Calculated properties

HgSnBi2 (space group R3m) by PET-MAD-S 1.6 (machine-learned potential) → cell volume (hexagonal axes, Z = 3) 462.5 Å³
Ba2Pd5Ge4 (space group Cmce) by DFT-r2SCAN → cell volume V 930.2 Å³, number of atoms in the cell 44
Ag2Te2S (space group C2/m) by SG4 → cell volume V (Z = 4) 518.0 Å³
TiMoCo2 (space group Cmmm) by AM05 → unit cell volume 99.55 Å³, number of atoms in the cell 8
oxygen difluoride (OF2) (space group Fm-3m) by vdW-DF-cx → unit cell volume (Z = 4) 119.5 Å³
Ti2CrAl5 (space group I4/mmm) by DFT-PBE → volume of the unit cell (16 atoms) 246.1 Å³
scandium oxide (Sc2O3) (space group R-3c) by r²SCAN+rVV10 → volume of the conventional unit cell (hexagonal axes, 30 atoms) 351.2 Å³
As3Se2 (space group R-3m) by r²SCAN+rVV10 → volume of the conventional unit cell (hexagonal axes) 336.8 Å³, number of atoms in the cell 15
Nb3TaMo4 (space group P4/mmm) by DFT-PBEsol → unit cell volume (8 atoms) 130.4 Å³
GeZnO2 (space group P3m1) by DFT-r2SCAN → volume of the unit cell 183.1 Å³, number of formula units Z 3
OsPt3Sb3As3Te2 (space group P1) by r²SCAN+rVV10 → unit cell volume 250.1 Å³, number of atoms in the cell 12, volume per atom 20.84 Å³
Sb4As3I3 (space group Cm) by PBE+D3(BJ) → unit cell volume 605.4 Å³, number of formula units Z 2, volume per atom 30.27 Å³
sodium bismuth titanate (NaBiTi2O6) (space group P4mm) by DFT-PBE → cell volume 133.3 Å³, number of atoms in the cell 10
Li8O2Br3Cl (space group Amm2) by vdW-DF3-opt2 → cell volume 405.5 Å³, number of formula units Z 2
Cr3Co3Ir2 (space group P-6m2) by SevenNet-l3i5 (machine-learned potential) → unit cell volume 96.82 Å³, number of formula units Z 1
Co2PtPdSi2 (space group P4mm) by DFT-PBEsol → volume of the unit cell (6 atoms) 74.39 Å³
PbTiO3 (space group Fd-3m) by DFT-PBE → cell volume V (80 atoms) 1107 Å³
HgNbO3 (space group P41212) by DFT-r2SCAN → unit cell volume 604.4 Å³, number of formula units Z 8
SrRuP (space group P4/nmm) by DFT-PBEsol → unit cell volume 140.4 Å³, number of formula units Z 2
Ba2Zn(BO3)2 (space group R-3m) by DFT-r2SCAN → volume of the unit cell (hexagonal axes, 33 atoms) 412.5 Å³
YCuS2 (space group P212121) by PET-OMat-S (machine-learned potential) → unit cell volume (16 atoms) 321.1 Å³
BaSnBrCl3 (space group P21/m) by r²SCAN+rVV10 → cell volume (Z = 2) 336.6 Å³
Pb2CGe (space group P3m1) by DFT-PBEsol → volume of the conventional unit cell (16 atoms) 390.4 Å³
Cd2Hg2Se3S (space group C2) by DFT-r2SCAN → cell volume 452.4 Å³, number of formula units Z 2, volume per atom 28.28 Å³
CaBiGaO5 (space group C2/c) by DFT-r2SCAN → cell volume V 438.7 Å³, number of atoms in the cell 32
Sn2TeS (space group P21/m) by DFT-r2SCAN → unit cell volume 232.9 Å³, number of formula units Z 2, volume per atom 29.11 Å³
Fe3Ti2SiO10 (space group P1) by r²SCAN+U → unit cell volume (32 atoms) 385.0 Å³
Al2RuO5 (space group C2/c) by r²SCAN+U → conventional cell volume 1485 Å³, number of atoms in the cell 160, volume per atom 9.280 Å³
Sc6CoNi5 (space group Cmmm) by DFT-r2SCAN → unit cell volume 374.9 Å³, number of atoms in the cell 24, volume per atom 15.62 Å³
RbAgCu2H4 (space group F-43m) by DFT (LDA) → cell volume (32 atoms) 389.1 Å³
HgBe7Te8 (space group Pm) by r²SCAN+rVV10 → cell volume 382.4 Å³, number of formula units Z 1
SnWS3Se (space group P3m1) by r²SCAN+D3(BJ) → unit cell volume (6 atoms) 124.4 Å³